Cs2KBiCl6 in P42/m by r2SCAN+rVV10 (remark: the crystal is unstable) => energy of hydrolysis to HCl 1.09 eV per H₂O